DFT results

Within r2SCAN+rVV10 with HSE06 band edges, the 1L-WSSe (S side down)/Zr(10-10) interface (remark: the sheet didn't stay whole; this method failed a lab check: a barrier's change between two contacts, against spectra) is found to have a Schottky barrier height for electrons of 0.742 eV and a Schottky barrier height for holes of 1.19 eV. the BaSi/Si(001) interface, with interfacial W was studied in r2SCAN with HSE06 band edges (remark: this method failed its lab check), where its Schottky barrier height for electrons equals 0.36 eV and its Schottky barrier height for holes equals 0.76 eV. GaAsO4(0001) contacted by Nb4AlC3(0001) was studied in r2SCAN+rVV10 with HSE06 band edges (remark: this method failed a lab check: a barrier's change between two metals on one substrate), where its Schottky barrier height for electrons equals 0.582 eV and its Schottky barrier height for holes equals 4.73 eV. Co(0001) on K-ended KMgF3(001) (cubic perovskite structure) was studied in r2SCAN+rVV10 with HSE06 band edges, where its Schottky barrier height for electrons equals 5.42 eV. Within r2SCAN+rVV10 with HSE06 band edges, Ni(001) on TiO2(101) (rutile structure) is found to have a Schottky barrier height for electrons of 0.623 eV. Measurements on Ni on TiO2 (rutile) find a Schottky barrier for electrons of 1.1 eV (film, 298 K, effective barrier, thermally grown oxide on Ti, current-voltage). Within r2SCAN+rVV10 with HSE06 band edges, Ca3Ti2O7(100) contacted by Pt(100) (remark: this method failed a lab check: a barrier's change between two metals on one substrate) is found to have a Schottky barrier height for electrons of 0.830 eV and a Schottky barrier height for holes of 3.20 eV. Within r2SCAN with HSE06 band edges, K on AlN(0001) (remark: this method failed its lab check) is found to have a Schottky barrier height for electrons of 1.63 eV and a Schottky barrier height for holes of 3.98 eV. MgPSe3(0001) contacted by ZrN(100) was studied in r2SCAN+rVV10 with HSE06 band edges (remark: this method failed a lab check: a barrier's change between two metals on one substrate), where its Schottky barrier height for electrons equals 0.783 eV and its Schottky barrier height for holes equals 2.22 eV. Si(100) contacted by NbO(100) was studied in r2SCAN+rVV10 with HSE06 band edges (remark: this method failed a lab check: a barrier's change between two metals on one substrate), where its Schottky barrier height for electrons equals 0.61 eV and its Schottky barrier height for holes equals 0.51 eV. Within r2SCAN with HSE06 band edges, the Ti2AlC/AlAs(001) interface (remark: this method failed a lab check: a barrier's change between two contacts on one III–V crystal; this method failed a lab check: a barrier's change between two nitrides or other such compounds on Si or Ge) is found to have a Schottky barrier height for electrons of 0.75 eV and a Schottky barrier height for holes of 1.24 eV. the 1L-MoSi2N4/Ni(100) interface was studied in r2SCAN+rVV10 with HSE06 band edges (remark: this method failed a lab check: a barrier's change between two contacts, against spectra), where its Schottky barrier height for electrons equals 0.001 eV and its Schottky barrier height for holes equals 2.376 eV. Within r2SCAN+rVV10 with HSE06 band edges, cubic GaN(110) contacted by Pt(110) (remark: this method failed a lab check: a barrier's change between two metals on one substrate) is found to have a Schottky barrier height for electrons of 1.24 eV and a Schottky barrier height for holes of 1.77 eV. Measurements on Pt on GaN find a Schottky barrier for electrons of 1 eV (film, n-type, MBE-grown, ideality factor 1.7-2.0, I-V) and a Schottky barrier for holes of 1.4 eV (chemically cleaned, air-exposed surface, SXPS).